Compound; Symmetry; Method; Remark; Magnetic moment per formula unit [μB]
trigonal GaHKP; P3m1; r2SCAN+rVV10; -; 0.00
LiOsAs2O6; R3; HSE; another spin order may be lower; 3.0
CaLaCo2N2; P-4m2; r²SCAN; -; 0.00
orthorhombic B4DyRu; Cmmm; GGA-PBE; 4f moments left out; 0.00
ZrFe2Sb; P63/mmc; PBEsol+SOC; not the ground state; 2.70
Na2MnSnSe4; I-4; r²SCAN; -; 0.00
tetragonal Ag2BrGaSe2; I-4m2; HSE; -; 0.00
orthorhombic Ba4Bi4CuIn; Amm2; r²SCAN; -; 0.00